Computed values

- GaCuMg4 (space group #97): HSE06 volume 19.3 Å3/atom